First-principles data

Crystal	Space group	Theory	Result
Ru7Rh	P-6m2	PET-OMAD-S (machine-learned potential)	cell volume 106.6 Å³; number of atoms in the cell 8; volume per atom 13.32 Å³
TaRuCo2	P4/mmm	GGA-PBEsol	cell volume 50.08 Å³; number of formula units Z 1
Nb4VMn5	P4/mmm	r2SCAN+rVV10	cell volume (Z = 1) 136.1 Å³
LiBiZr2O6	Pmm2	DFT-LDA	cell volume (Z = 1) 137.2 Å³
CsNiO2	C2/m	r2SCAN+U	cell volume 350.6 Å³; number of atoms in the cell 16
ScInN2	Cm	PET-OMAD-S (machine-learned potential)	cell volume 235.9 Å³; number of formula units Z 4
Ni5In2	Cccm	HSE	cell volume 372.6 Å³; number of atoms in the cell 28
Ni2Sb2Te5	P-3m1	r2SCAN+rVV10	cell volume (45 atoms) 1142 Å³
HfVPb3S10	P3m1	r2SCAN+D3(BJ)	cell volume 339.9 Å³; number of atoms in the cell 15
Hf2ZrC2N	I4mm	GGA-PBEsol	cell volume (Z = 2) 145.2 Å³
Hf3Zr3Mo4N6S8Br4F2	P3	r²SCAN	cell volume 576.9 Å³; number of formula units Z 1
MgCu2-type YNi2	-	PET-OMat-S (machine-learned potential)	cell volume 367.5 Å³; number of formula units Z 8; volume per atom 15.31 Å³
Co5Cu7	Cmmm	GGA-PBEsol	cell volume (24 atoms) 262.2 Å³
ZrNb3C4	Cmmm	SOGGA	cell volume 180.8 Å³; number of formula units Z 2
Au2ZnGeSe4	I-42m	r²SCAN	cell volume (16 atoms) 393.5 Å³
Lu3PtAu2	P4/mmm	DFT-LDA	cell volume 118.7 Å³; number of atoms in the cell 6
Au3TeO3F3	R3	HSE	cell volume (hexagonal axes, Z = 3) 525.2 Å³
Ta2Ru2Ni3Si8	R3m	MACE-MPA-0 (machine-learned potential)	cell volume (hexagonal axes, 45 atoms) 674.1 Å³; volume per atom 14.98 Å³
Au3AgIn3Sn2	C2221	HSE	cell volume 848.6 Å³; number of formula units Z 4
AlPS4	P-42c	rev-vdW-DF2	cell volume (Z = 2) 287.6 Å³
Zr6CuSn	Pm-3	SG4	cell volume 164.5 Å³; number of atoms in the cell 8
Na7Fe2S6	C2/m	r²SCAN	cell volume (30 atoms) 650.4 Å³
wurtzite CdTe	P63mc	GGA-PBEsol	cell volume (4 atoms) 135.6 Å³
Sr2Ag3In	Cm	PET-MAD-S 1.6 (machine-learned potential)	cell volume (Z = 2) 319.3 Å³; volume per atom 26.61 Å³